r2SCAN predicts that PdAu2Sn3 (R-3c) has a Fermi-level DOS including spin-orbit effects of 0.33 per eV per atom.
r2SCAN+rVV10 predicts that AgPd₂Te₄ (P2/m) has a Fermi-level DOS including spin-orbit effects of 0.42 per eV per atom.
r2SCAN gives Sc₃TiSn₂C₂ (P3m1) a Fermi-level DOS including spin-orbit effects of 0.40 per eV per atom.
r2SCAN predicts that Ta3Nb2In (C2/m) has a Fermi-level DOS including spin-orbit effects of 0.87 per eV per atom.
r2SCAN gives Co₂IrSi (F4̄3m) a Fermi-level DOS including spin-orbit effects of 0.54 per eV per atom and a binding energy per atom relative to free atoms (SOC included) of 5.35 eV per atom.
r2SCAN predicts that Y6P3TeSe2 (C2/m) has a Fermi-level DOS including spin-orbit effects of 0.35 per eV per atom.
r2SCAN gives Ca₂Pt₄Al₃Si (P4̄m2) a Fermi-level DOS including spin-orbit effects of 0.47 per eV per atom and a binding energy per atom relative to free atoms (SOC included) of 5.07 eV per atom.
r2SCAN predicts that Hf₃Cu₂Zn₉ (Immm) has a Fermi-level DOS including spin-orbit effects of 0.42 per eV per atom and a binding energy per atom relative to free atoms (SOC included) of 3.00 eV per atom.
r2SCAN+rVV10 predicts that YHI (R3̄m) has a Fermi-level DOS including spin-orbit effects of 0.11 per eV per atom.
r2SCAN gives Mg₄TiAu₅ (Pmmm) a Fermi-level DOS including spin-orbit effects of 0.37 per eV per atom.
r2SCAN gives TiTa₄Mo (C2/m) a Fermi-level DOS including spin-orbit effects of 1.18 per eV per atom.
r2SCAN gives Pa₂BeB₁₀ (Pbam) a Fermi-level DOS including spin-orbit effects of 0.50 per eV per atom.